Compound & Symmetry & Functional & Result \\
\hline
TaRu2 & P6422 & r²SCAN & conventional cell volume (9 atoms) 137.5 Å³; volume per atom 15.27 Å³ \\
Fe$_4$CoNi$_3$ intermetallic & I4/mmm, no. 139 & EAM (force field) & cell volume 181.6 Å³; number of atoms in the cell 16 \\
AuTl$_3$ intermetallic & Pm-3n, no. 223 & PET-OMat-S (machine-learned potential) & unit cell volume 226.1 Å³; number of formula units Z 2; volume per atom 28.26 Å³ \\
magnesium cadmium oxide MgCd$_4$O$_5$ & I-4, no. 82 & PBEsol0+SOC & unit cell volume 296.3 Å³; number of atoms in the cell 20 \\
Be$_4$TeSe$_3$ & I-42m, no. 121 & r²SCAN & volume of the conventional unit cell (16 atoms) 295.8 Å³; volume per atom 18.49 Å³ \\
Si$_2$AsH$_4$ & R-3, no. 148 & r2SCANh & unit cell volume (hexagonal axes) 4302 Å³; number of formula units Z 18; volume per atom 34.14 Å³ \\
manganese platinum telluride MnPtTe$_2$ & P-3m1, no. 164 & GGA-PBE & unit cell volume (4 atoms) 88.48 Å³ \\
PbSb2Te4 & R-3m & rev-vdW-DF2 & volume of the unit cell (hexagonal axes, 21 atoms) 697.6 Å³ \\